Computed values

tetragonal ordered SrIr2Sb0.5As1.5 in P-4m2 / r2SCAN / Ir 5d PDOS per atom integrated over occupied states: 8.1 / Ir 5d-band center vs. E_F (occupied states): -3.10 eV / Sb 5s PDOS per atom integrated over occupied states: 1.6 / Sb 5s-band center vs. E_F (occupied states): -10.44 eV / Sb 5p PDOS per atom integrated over occupied states: 3.3 / Sb 5p-band center vs. E_F (occupied states): -4.48 eV
amorphous Sb21Si16Te56.7Se6.3 / a learned potential / mass density: 5.007 g/cm^3 / atomic number density: 28.080 atoms/nm³ / mean coordination number (MCN): 2.722